Calculations on Ca$_{2}$Cu$_{3}$Si [R-3m, No. 166] with r2SCAN yield a volume of the conventional unit cell (hexagonal axes, Z = 3) of 305.5 Å³.

Calculations on Ce$_{2}$Re$_{2}$Si$_{2}$C [C2/m, No. 12] with r2SCAN yield a unit-cell volume of 255.1 Å³, a number of atoms in the cell of 14 and a volume per atom of 18.22 Å³.

Calculations on ZrTaSnSe$_{6}$ [P3m1, No. 156] with rev-vdW-DF2 yield a conventional cell volume of 219.2 Å³, a number of atoms in the cell of 9 and a volume per atom of 24.36 Å³.

With r2SCAN+D3(BJ), we obtain for W$_{3}$NbS$_{4}$Te$_{4}$ [Pm, No. 6] a cell volume of 270.4 Å³ and a number of atoms in the cell of 12.

Calculations on Y$_{2}$NiS [Cmcm, No. 63] with r2SCAN yield a cell volume V (16 atoms) of 334.1 Å³.

With r2SCAN, we obtain for MnCoAl2 [I4/mmm] a unit cell volume of 100.3 Å³ and a number of formula units Z of 2.

Calculations on K$_{2}$AgSb$_{3}$O$_{9}$ [Pn-3, No. 201] with r2SCAN yield a unit-cell volume (60 atoms) of 865.2 Å³ and a volume per atom of 14.42 Å³.

With r2SCAN, we obtain for MgLu$_{3}$Rh$_{3}$Cu$_{2}$ [Amm2, No. 38] a unit-cell volume of 322.1 Å³, a number of formula units Z of 2 and a volume per atom of 17.90 Å³.

Calculations on Pb$_{5}$SnSe$_{6}$ [C2/m, No. 12] with MACE-MPA-0 (machine-learned potential) yield a cell volume of 715.1 Å³ and a number of atoms in the cell of 24.

With r2SCAN, we obtain for Sr$_{4}$VO$_{6}$ [R-3c, No. 167] a volume of the conventional unit cell (hexagonal axes) of 961.0 Å³ and a number of atoms in the cell of 66.

With PBE, we obtain for zinc-blende SiGe [F-43m, No. 216] a volume of the unit cell of 176.5 Å³ and a number of atoms in the cell of 8.

Calculations on GeCl$_{2}$ [P-3m1, No. 164] with r2SCAN+rVV10 yield a volume of the conventional unit cell (3 atoms) of 76.02 Å³.

With LDA, we obtain for CdMg [P-6m2, No. 187] a unit cell volume (2 atoms) of 41.28 Å³.

With r2SCAN, we obtain for NaAuHfO$_{3}$ [P2$_{1}$/c, No. 14] a conventional cell volume of 336.2 Å³ and a number of atoms in the cell of 24.

Calculations on Cd(CH$_{4}$N$_{2}$S)$_{2}$(SCN)$_{2}$·2H$_{2}$O [P-1, No. 2] with r2SCAN+rVV10 yield a volume of the unit cell of 336.7 Å³, a number of atoms in the cell of 29 and a volume per atom of 11.61 Å³.

With PBEsol, we obtain for Ga3Al2AsP4 [Imm2] a cell volume V of 414.6 Å³ and a number of atoms in the cell of 20.